Simulation summary

Q: What does r2SCAN give for Ga2Zn3Cu4 (R-3m)?
A: The bulk modulus K is 113 GPa.

Q: What does r2SCAN+rVV10 give for GeSb2Se4 (R-3m)?
A: The bulk modulus K is 40 GPa.

Task: estimate the r2SCAN+rVV10 result for Nb2CrSe6 (P-1).
Answer: bulk modulus K 34 GPa

Q: What does r2SCAN give for Be2CaN2 (I4/mcm)?
A: The bulk modulus K is 121 GPa.

Task: estimate the r2SCAN result for ordered Hf0.125Zr0.875 (Immm).
Answer: bulk modulus K 96 GPa

Q: What does r2SCAN+U give for MnBiCa2O6 (P21/m)?
A: The bulk modulus K is 133 GPa.

Task: estimate the LDA result for MgRbSb (P4/nmm).
Answer: bulk modulus K 26 GPa

Q: What does PBEsol give for RhCu (P4mm)?
A: The bulk modulus K is 218 GPa.

Task: estimate the MACE-MPA-0 (machine-learned potential) result for In3KBr4 (Cmmm).
Answer: bulk modulus K 18 GPa

Task: estimate the r2SCAN result for GaNi4Hf (F-43m).
Answer: bulk modulus K 196 GPa

Q: What does r2SCAN give for AuCa2N (R-3m)?
A: The bulk modulus K is 61 GPa.

Q: What does r2SCAN give for AgPdO5P (P-1)?
A: The bulk modulus K is 103 GPa.

Task: estimate the r2SCAN+rVV10 result for Ga2PbTe4 (I422).
Answer: bulk modulus K 32 GPa

Task: estimate the r2SCAN result for Al6ZnTi (P4/mmm).
Answer: bulk modulus K 100 GPa

Q: What does r2SCAN give for Rh2BaSi2 (P21/c)?
A: The bulk modulus K is 111 GPa.

Q: What does r2SCAN+rVV10 give for PbTe3 (I4/mmm)?
A: The bulk modulus K is 49 GPa.

Q: What does r2SCAN+rVV10 give for Sn5Se5S (C2/m)?
A: The bulk modulus K is 51 GPa.

Q: What does r2SCAN give for Ta6MnFe5 (Immm)?
A: The bulk modulus K is 219 GPa.

Task: estimate the r2SCAN result for AuPd8 (I4/mmm).
Answer: bulk modulus K 180 GPa

Q: What does r2SCAN+rVV10 give for ordered Mg0.2Hg0.8Se (I-4m2)?
A: The bulk modulus K is 50 GPa.

Task: estimate the r2SCAN+rVV10 result for BiLiTe2 (R-3m).
Answer: bulk modulus K 34 GPa

Q: What does r2SCAN give for PdZnAg2F6 (P21/c)?
A: The bulk modulus K is 68 GPa.

Q: What does MACE-MPA-0 (machine-learned potential) give for Ni4CoMn2 (Imm2)?
A: The bulk modulus K is 140 GPa.

Task: estimate the PBEsol result for PbZnLi2O4 (I-42m).
Answer: bulk modulus K 76 GPa

Q: What does PBEsol give for Ta4NbRe3 (P4/mmm)?
A: The bulk modulus K is 273 GPa.

Task: estimate the r2SCAN+rVV10 result for CuLaCaSe3 (Cmcm).
Answer: bulk modulus K 51 GPa

Q: What does r2SCAN give for CsCl-type RuTi?
A: The bulk modulus K is 230 GPa.

Q: What does PET-OMAD-S (machine-learned potential) give for Al3PAsSb (C2221)?
A: The bulk modulus K is 65 GPa.

Q: What does r2SCAN+rVV10 give for C6H14ClNO6 (P21)?
A: The bulk modulus K is 14 GPa.

Task: estimate the r2SCAN result for Ga2Fe2ScC (P4/mmm).
Answer: bulk modulus K 129 GPa

Q: What does r2SCAN+rVV10 give for Sr2Bi2O5 (Pnma)?
A: The bulk modulus K is 55 GPa.

Task: estimate the r2SCAN result for Nd2Li2Si3 (Cmcm).
Answer: bulk modulus K 70 GPa